Calculated properties

When Al$_2$GaIn$_5$As$_8$ [Amm2, #38] is calculated with PET-OMat-S (machine-learned potential), the unit cell volume is 871.8 Å³, the number of formula units Z is 2 and the volume per atom is 27.24 Å³.
When AlTaCd$_2$B$_8$ [P6/mmm, #191] is calculated with r2SCAN+SOC, the unit cell volume is 121.6 Å³ and the number of atoms in the cell is 12.
When BaVS3 [Cmc21] is calculated with DFT (PBEsol), the unit cell volume (20 atoms) is 416.4 Å³ and the volume per atom is 20.82 Å³.
We ran r2SCAN meta-GGA on Mg$_{15}$GdPSe$_{15}$ [I4mm, #107] and found that its unit cell volume is 1335 Å³ and its number of formula units Z is 2.
When CsNaAg2I4 [I222] is calculated with r2SCAN+rVV10, the unit cell volume (16 atoms) is 639.2 Å³ and the volume per atom is 39.95 Å³.
When InGa2AlP4 [Amm2] is calculated with DFT (PBEsol), the unit cell volume is 342.8 Å³, the number of formula units Z is 2 and the volume per atom is 21.43 Å³.
When caesium silver bismuth chloride double perovskite [Fm$\bar{3}$m, #225] is calculated with WC, the unit cell volume (Z = 4) is 1222 Å³ and the volume per atom is 30.55 Å³.
We ran PET-OMat-S (machine-learned potential) on AuCa$_2$As [Fm$\bar{3}$m, #225] and found that its unit cell volume is 387.3 Å³, its number of formula units Z is 4 and its volume per atom is 24.21 Å³.
When rock salt germanium(II) telluride is calculated with r2SCAN+rVV10, the unit cell volume is 210.1 Å³, the number of atoms in the cell is 8 and the volume per atom is 26.26 Å³.
When Cu$_2$RhMg$_3$ [P$\bar{3}$m1, #164] is calculated with r2SCAN meta-GGA, the unit cell volume is 89.94 Å³, the number of atoms in the cell is 6 and the volume per atom is 14.99 Å³.
We ran rev-vdW-DF2 on SnPtCuSc [F$\bar{4}$3m, #216] and found that its unit cell volume is 279.8 Å³ and its number of formula units Z is 4.
When α-AlF3 [R-3c] is calculated with PET-OMAD-S (machine-learned potential), the unit cell volume (hexagonal axes, 24 atoms) is 268.6 Å³.
When IrRu [P$\bar{6}$m2, #187] is calculated with PET-OMat-S (machine-learned potential), the unit cell volume is 28.27 Å³ and the number of formula units Z is 1.
We ran r2SCAN meta-GGA on Sr4LaFe4CrO15 [Cm] and found that its unit cell volume (Z = 2) is 564.5 Å³ and its volume per atom is 11.29 Å³.
When Cd2SnSe2S2 [P1] is calculated with DFT (PBEsol), the unit cell volume is 183.7 Å³ and the number of atoms in the cell is 7.
We ran r2SCAN meta-GGA on TaPdBO$_6$ [P2/c, #13] and found that its unit cell volume (Z = 8) is 727.9 Å³.